| Formula | Symmetry | Case | Theory | d_max from Ag to its first coordination shell [Å] | Perpendicular strain ε_⊥ along the (001) normal [%] |
|---|---|---|---|---|---|
| CaAg₃Ga₂ | Cmmm | (001) biaxial strain, ε = -1% | r²SCAN | 3.400 | 0.640 |